When Ba2CaH6 (Fm-3m) is calculated with r²SCAN+D3(BJ), the unit cell volume (Z = 4) is 600.4 Å³.
When Fe2PtPd (P4/mmm) is calculated with EAM (force field), the unit cell volume is 52.25 Å³, the number of formula units Z is 1 and the volume per atom is 13.06 Å³.
We ran r2SCAN on SrPd2Au4 (No. 139) and found that its unit cell volume is 268.4 Å³, its number of atoms in the cell is 14 and its volume per atom is 19.17 Å³.
We ran r²SCAN+rVV10 on Cu2MgRe2Cl12 (No. 3) and found that its unit cell volume (17 atoms) is 385.4 Å³.
When Mo3Fe (No. 223) is calculated with r2SCAN, the unit cell volume (8 atoms) is 117.7 Å³.
When ScAl6GaN8 (No. 156) is calculated with SevenNet-0+D3(BJ) (machine-learned potential), the unit cell volume is 175.7 Å³, the number of atoms in the cell is 16 and the volume per atom is 10.98 Å³.
We ran r2SCAN on Co2Al2Ge (P3m1) and found that its unit cell volume is 65.50 Å³ and its number of formula units Z is 1.
When Cu14ZnSi4 (No. 122) is calculated with r2SCAN, the unit cell volume is 897.6 Å³ and the number of formula units Z is 4.